| Compound | Symmetry | Functional | Result |
|---|---|---|---|
| ThRh3 | Pm-3m | rVV10 | unit-cell volume 72.96 Å³; number of atoms in the cell 4; volume per atom 18.24 Å³ |
| orthorhombic PbHfO3 | Amm2, No. 38 | SevenNet-0 (machine-learned potential) | volume of the unit cell (Z = 2) 145.8 Å³; volume per atom 14.58 Å³ |
| hexagonal Ta2AuAl3 | P63/mmc, No. 194 | r2SCAN | unit cell volume 189.1 Å³; number of formula units Z 2 |
| La3Nb2Ge2 | Pmmm | r2SCAN | unit cell volume (Z = 4) 839.7 Å³ |
| tetragonal Cs2NpI5Br | I4mm, No. 107 | r²SCAN+U | volume of the unit cell 847.8 Å³; number of atoms in the cell 18; volume per atom 47.10 Å³ |
| rock salt ZrN | - | r2SCAN | unit cell volume (Z = 4) 96.54 Å³ |
| monoclinic In2S3 | Cc, No. 9 | HSE06 | unit cell volume (20 atoms) 535.0 Å³ |
| stannite-type Cu2FeGeSe4 | - | r2SCAN | unit cell volume 346.6 Å³; number of formula units Z 2; volume per atom 21.66 Å³ |
| tetragonal Ta6Zn2AlIn3 | I4mm, No. 107 | r2SCAN | cell volume V (24 atoms) 423.8 Å³ |
| YPd5Si | P4/mmm | HSE06 | unit cell volume 113.9 Å³; number of atoms in the cell 7; volume per atom 16.27 Å³ |
| cubic Ba3PbO5 | P-43m, No. 215 | MACE-MPA-0 (machine-learned potential) | unit cell volume 198.0 Å³; number of formula units Z 1 |
| cubic Rh4Zn3As | Im-3m, No. 229 | r2SCAN | cell volume V 214.4 Å³; number of atoms in the cell 16 |
| rhombohedral BGa4P4Sb | R3m, No. 160 | PET-MAD-S 1.6 (machine-learned potential) | unit cell volume (hexagonal axes) 597.4 Å³; number of formula units Z 3 |
| orthorhombic AlBSb2 | Amm2, No. 38 | rVV10 | unit cell volume 603.1 Å³; number of formula units Z 6 |
| rhombohedral In3Al2As3Bi2 | R3m, No. 160 | PET-OMat-S+D3(BJ) (machine-learned potential) | unit cell volume (hexagonal axes) 895.3 Å³; number of atoms in the cell 30 |
| orthorhombic TiVGaAl | Pmmm, No. 47 | PBEsol | volume of the unit cell 57.87 Å³; number of atoms in the cell 4 |
| BaNiF4 | Cmc21 | r²SCAN+U | unit-cell volume (24 atoms) 350.2 Å³ |
| Rb3Cu2Br7 | Ccce | r²SCAN+U+rVV10 | volume of the conventional unit cell 1464 Å³; number of atoms in the cell 48 |
| hexagonal Cd(OH)Br | P63mc, No. 186 | r²SCAN+D4 | cell volume (Z = 2) 129.0 Å³; volume per atom 16.13 Å³ |
| tetragonal ScNi4Al8 | I4/mmm, No. 139 | r2SCAN | unit-cell volume (26 atoms) 358.0 Å³ |
| monoclinic Ge3As2Te3 | Cm, No. 8 | r²SCAN+rVV10 | volume of the unit cell (Z = 2) 409.4 Å³ |
| orthorhombic AuAg | Pmmn, No. 59 | r²SCAN+SOC | unit-cell volume (Z = 2) 69.27 Å³; volume per atom 17.32 Å³ |
| Pt2Ni3Pb4 | P3m1 | HSE06 | volume of the conventional unit cell (Z = 1) 169.3 Å³; volume per atom 18.82 Å³ |
| orthorhombic ZrAt2Br | Cmcm, No. 63 | r²SCAN+rVV10 | conventional cell volume 603.0 Å³; number of atoms in the cell 16 |